Calculated properties

r2SCAN+U predicts that F6 Mg1 Mn1 V1 (P4_2nm) has a rms displacement at 298 K (F, c) of 0.093 Å and a rms displacement at 298 K (F, perpendicular to c) of 0.113 Å.
DFT (PBEsol) predicts that B2 N1 P1 (P-4m2) has a bulk modulus of 232 GPa.
r2SCAN+rVV10 with HSE06 band edges predicts that H_i in As1 Cu1 O4 (C2/m) (μi fixed by the host's decomposition phases) has a formation energy with Fermi level at valence band top (charge +1) of -1.36 eV and a formation energy with Fermi level at valence band top (charge 0) of 0.13 eV.
DFT (r2SCAN) gives Al2 Li1 Mg1 Pd2 (P-3m1) a formation energy of -0.70 eV per atom.
r2SCAN+rVV10 gives amorphous Bi0.5Zr0.5O1.75 (remark: a learned potential made the glass) a density of 7.078 g/cm³, a Young's modulus of 79.4 GPa, a mean coordination of the cations of 5.80, a mean bond length of 2.197 Å and a formation energy of -2.57 eV/atom.
PET-MAD-S 1.6 (machine-learned potential) gives Ag1 Te1 Tl1 (P-6m2) an elastic constant C44 of 9.39 GPa, a Poisson's ratio (Hill average) of 0.334, a longitudinal speed of sound in a polycrystal of 2.354 km/s, a transverse speed of sound in a polycrystal of 1.177 km/s and an elastic Debye temperature of 124.8 K.
rVV10 predicts that S1 Se1 Si1 (Ima2) ((010) biaxial strain, ε = +2%) (remark: doubtful: it relaxed to a cell whose proportions differ from the given one's by over 8%) has a lowest optical phonon at the zone centre (negative if imaginary) of 63.30 cm⁻¹.
r2SCAN + spin-orbit coupling gives Ca1 Cu1 Sb1 (P6_3/mmc) (remark: The undoped crystal's own electrons and holes change the coefficient by 10 μV/K or more up to 10¹⁹ per cm³ at 300 K, up to 10²⁰ at 600 K and up to 10²⁰ at 900 K, and the second set's often at heavier doping and lower temperature too. Those values, of which some even have their sign reversed, hang on the overlap, and on giving electrons and holes the same relaxation time. r2SCAN can close a real gap. HSE06 gives these bands a gap of 0.11 eV) a undoped conductivity over relaxation time (a, 300 K) of 7.8 ×10¹⁸ per Ω m s, a undoped conductivity over relaxation time (a, 600 K) of 13 ×10¹⁸ per Ω m s, a undoped conductivity over relaxation time (a, 900 K) of 20 ×10¹⁸ per Ω m s, a undoped conductivity over relaxation time (c, 300 K) of 2.1 ×10¹⁸ per Ω m s, a undoped conductivity over relaxation time (c, 600 K) of 3.8 ×10¹⁸ per Ω m s and a undoped conductivity over relaxation time (c, 900 K) of 6.3 ×10¹⁸ per Ω m s.
hybrid DFT (HSE06) predicts that Cu3 F7 Na1 (C2/c) has an electronic permittivity of 2.33, a refractive index of 1.53, a birefringence of 0.078, a reflectance below the gap of 0.044 and an electronic polarisability of 9.58 Å³ per formula unit.
r2SCAN+U predicts that Al3 Cr1 O6 (R3) has a theoretical least direct gap of 4.08 eV.
r2SCAN+U+rVV10 predicts that Ca1 Cl8 Co2 K1 (P-1) has a volume of 26.0 Å³ per atom.
DFT (r2SCAN) gives Ag5 Cu2 Zn4 (C2/m) a resistivity times mean free path along worst axis of 10.8 ×10⁻¹⁶ Ω m².
DD-PBE0 gives CaGeS2 (Pm) a theoretical smallest direct gap of 1.013 eV.
r2SCAN+rVV10 with HSE06 band edges predicts that the cubic CdF2(110)/tetragonal SnO2(100) interface, lattice match 2 has a valence offset (film less substrate) of -1.71 eV and a conduction offset (film less substrate) of 0.659 eV.
DFT (PBEsol) gives RbK2YI6 (R-3) an elastic constant C33 of 12.36 GPa, an elastic constant C44 of 4.36 GPa, a highest zone-centre vibration of the computed cell of 158.4 cm⁻¹, an energy of mixing from Rb3YI6 and K3YI6 in the R-3 structure of 2.969 meV/atom, a Poisson's ratio (Hill average) of 0.348 and a longitudinal speed of sound in a polycrystal of 2.077 km/s.
DFT (r2SCAN) predicts that Ag2 Si1 Te4 Zn1 (I-4) has a lattice thermal conductivity in its best direction at 300 K by the Boltzmann equation in r2SCAN of 1.28 W/(m K) and a share of the lattice thermal conductivity in r2SCAN at 300 K that is left in grains of 50 nm of 51.8 %.
DD-RSH-CAM gives V_P in ordered In0.25Al0.75P (P-43m) an emission width at 300 K (hole capture at charge 0) of 0.36 eV.
DFT (r2SCAN) predicts that Mg4 Pd15 Zr1 (P4/mmm) has a density of 9.64 g/cm³, an energy above competing phases of 9 meV/atom, a cohesive energy of 4.25 eV/atom and a states at Fermi level of 0.79 per eV per atom.
r2SCAN+rVV10 shifted to the HSE06 gap gives P1 Pb1 S4 Tl1 (Pnma) a refractive index at 589 nm (along a) of 2.82, a refractive index at 589 nm (along b) of 2.82 and a refractive index at 589 nm (along c) of 2.86.
r2SCAN+U predicts that F1 O3 V2 (C2) has an electron effective mass of 4.30 electron masses.
hybrid DFT (HSE06) predicts that In1 S4 Sb1 (P2/m) has a theoretical band gap of 1.12 eV.
DFT (r2SCAN) predicts that Ag2 Ge1 S4 Sr1 (I222) has an energy above hull of 0.0 meV/atom, a cohesive energy of 3.79 eV/atom and a density of 4.63 g/cm³. Experimentally, Ag2 Ge1 S4 Sr1 (tetragonal, I-42m) has a density of 4.688 g/cm³ (calculated from X-ray cell).
r2SCAN+rVV10 predicts that Al1 Ba2 S5 Sb1 (Pnma) has a theoretical least direct gap with spin-orbit coupling of 2.91 eV.
DFT (r2SCAN) predicts that gamma''-NbNi3 (I4/mmm) has a mean Bader basin volume (Nb) of 12.3 Å³ and a mean Bader basin volume (Ni) of 12.0 Å³.